formula, space group, method, DOS at the Fermi level (SOC included) [per eV per atom]
Au3In2Si, Cmcm, r2SCAN meta-GGA, 0.26
BaPt2P2, P4/nmm, r2SCAN meta-GGA, 0.47
BaMo3Te3, P6_3/m, r2SCAN+rVV10, 0.42
Au3Zn7, C2/m, r2SCAN meta-GGA, 0.23